First-principles data

r²SCAN gives NiRhSn [P4/nmm, #129] a hyperbolic spectral bandwidth Δ(ħω) of 0.00 eV and an average interband contribution to Im(ε) in the 800–2500 nm range of 29.
r²SCAN gives Ca2Ir2ZnAl3 [Cm, #8] a hyperbolic spectral bandwidth Δ(ħω) of 0.00 eV and an average interband contribution to Im(ε) in the 800–2500 nm range of 31.
r²SCAN gives LaRhPtIn2 [P4/nmm, #129] a hyperbolic spectral bandwidth Δ(ħω) of 0.00 eV and an average interband contribution to Im(ε) in the 800–2500 nm range of 40.
r²SCAN predicts that LaMg11 [I41/amd, #141] has a hyperbolic spectral bandwidth Δ(ħω) of 0.00 eV and an average interband contribution to Im(ε) in the 800–2500 nm range of 72.
r²SCAN predicts that tetragonal YSi2 has a hyperbolic spectral bandwidth Δ(ħω) of 0.00 eV and an average interband contribution to Im(ε) in the 800–2500 nm range of 53.
r²SCAN predicts that Ti3Nb3Si2 [R32, #155] has a hyperbolic spectral bandwidth Δ(ħω) of 0.00 eV and an average interband contribution to Im(ε) in the 800–2500 nm range of 47.
r²SCAN gives Sr2Ga3 [Fdd2, #43] a hyperbolic spectral bandwidth Δ(ħω) of 0.00 eV and an average interband contribution to Im(ε) in the 800–2500 nm range of 35.
r²SCAN gives BaPd2Zn [R-3m, #166] a hyperbolic spectral bandwidth Δ(ħω) of 0.00 eV and an average interband contribution to Im(ε) in the 800–2500 nm range of 21.